Crystal; Space group; Method; Result
delafossite AlCuO₂; R3̄m; PBE+D3; volume of the conventional unit cell (hexagonal axes, Z = 3) 120.9 Å³
In₄ZnCd₄Cu₄Li₂GeSe₁₆; Pmm2; r²SCAN+rVV10; "volume of the conventional unit cell 794.9 Å³; number of formula units Z 1"
CuCaGe; P6̄m2; r²SCAN+SOC; volume of the conventional unit cell (Z = 1) 58.80 Å³
A15 V3Si; Pm-3n; PBEsol; "volume of the conventional unit cell 101.4 Å³; number of atoms in the cell 8"